We ran PBEsol+DMFT on the (10-10) V4In2CN surface (space group P-3m1, No. 164) (10.3 Å thick film) and found that its electronic heat capacity coefficient γ is 27.816 mJ/(mol K²).
We ran PBEsol+DMFT on FeNi2HgN (space group P4/mmm) (on the lattice of FeNi2ZnN) and found that its electronic heat capacity coefficient γ is 44.265 mJ/(mol K²).
We ran PBEsol+DMFT on the (100) Ni4Cu3 surface (space group I4/mmm, No. 139) (3.7 Å thick film) and found that its electronic heat capacity coefficient γ is 226.45 mJ/(mol K²).
We ran PBEsol+DMFT on NiAs-type VS (external pressure of 7.5 GPa) and found that its electronic heat capacity coefficient γ is 5.416 mJ/(mol K²).
We ran PBEsol+DMFT on the (100) Hf2CoSn surface (space group P21/m, No. 11) (10.9 Å thick film) and found that its electronic heat capacity coefficient γ is 8.424 mJ/(mol K²).
When the (100) Ir2Ni8Zn surface (space group C2/m, No. 12) (12.2 Å thick film) is calculated with PBEsol+DMFT, the electronic heat capacity coefficient γ is 91.18 mJ/(mol K²).
We ran PBEsol+DMFT on HfTiNbN3 (space group I4mm, No. 107) (external pressure of 3 GPa) and found that its electronic heat capacity coefficient γ is 5.280 mJ/(mol K²).
We ran PBEsol+DMFT on NbW6Al (space group P4/mmm, No. 123) and found that its electronic heat capacity coefficient γ is 14.984 mJ/(mol K²).
When TaNi2Al (space group P4/mmm) is calculated with PBEsol+DMFT, the electronic heat capacity coefficient γ is 6.864 mJ/(mol K²). Experimentally, TaNi2Al (Heusler, Fm-3m) has a Sommerfeld coefficient of 10.008 mJ/(mol K²).
When CoMn3 (space group P4/nmm, No. 129) is calculated with PBEsol+DMFT, the electronic heat capacity coefficient γ is 22.036 mJ/(mol K²).
When Co2Pt2Ni3 (space group P-1) is calculated with PBEsol+DMFT, the electronic heat capacity coefficient γ is 106.47 mJ/(mol K²).
When LuNi4Ge (space group F-43m) is calculated with PBEsol+DMFT, the electronic heat capacity coefficient γ is 14.022 mJ/(mol K²).
We ran PBEsol+DMFT on VRu2Ni (space group P4/mmm, No. 123) and found that its electronic heat capacity coefficient γ is 11.308 mJ/(mol K²).
When TaMo2N3 (space group R32, No. 155) is calculated with PBEsol+DMFT, the electronic heat capacity coefficient γ is 8.682 mJ/(mol K²).
When LaCo2Ge2 (space group I4/mmm, No. 139) is calculated with PBEsol+DMFT, the electronic heat capacity coefficient γ is 13.005 mJ/(mol K²).
We ran PBEsol+DMFT on TiNi2In (space group P4/mmm, No. 123) and found that its electronic heat capacity coefficient γ is 6.272 mJ/(mol K²).